DFT results

[HSE06] MnZnGa2 [P4/mmm]: average DOS within approximately ±0.4 eV of the Fermi level = 0.218 states/eV per atom, maximum local spin moment = 4.138 Bohr magnetons
[r2SCAN+rVV10 with HSE06 band edges] In2AsP [P-4m2], P self-interstitial, under the most favorable growth conditions for the defect: defect formation energy at mid-gap = 2.46 eV
[r2SCAN] LaMg2Cu2 [I4/mmm]: mean Bader basin volume V_Bader of La = 24.4 Å^3, mean Bader basin volume V_Bader of Mg = 8.9 Å^3, mean Bader basin volume V_Bader of Cu = 31.6 Å^3
[r2SCAN] CaCu5-type SrCu5 [P6/mmm]: ΔEf = -0.05 eV/atom
[HSE06 with spin–orbit coupling] H5As3O10 [P-1], electrons: maximum S²σ/τ at 300 K = 3.0 ×10¹⁰ W/(m K² s), maximum S²σ/τ at 600 K = 8.2 ×10¹⁰ W/(m K² s), maximum S²σ/τ at 900 K = 14 ×10¹⁰ W/(m K² s)
[r2SCAN] parawollastonite (CaSiO3) [P21/c], (10-2) surface, terminated by O (out of Ca2O), with 2 Ca (out of Ca2O) and O beneath: occupied surface-state energy referenced to the valence band top = 0.31 eV, energy separation of unfilled surface states below the conduction-band bottom = 0.88 eV, half the trace of the surface stress tensor (tensile positive) = -1.0 N/m
[r2SCAN+rVV10] Cs6RaCl8 [Fm-3m]: 5p orbital population per Cs atom (occupied states) = 6.0, normalized first moment of the occupied Cs 5p projected density of states about the VBM = -5.81 eV, 3p orbital population per Cl atom (occupied states) = 5.8, normalized first moment of the occupied Cl 3p projected density of states about the VBM = -0.34 eV
[r2SCAN+rVV10 with HSE06 band edges] InSiSe3 [C2/m], As on the Se site, 4i site at (0.31, 0, 0.39), under the growth conditions most favorable for the defect: defect formation energy at mid-gap = 0.43 eV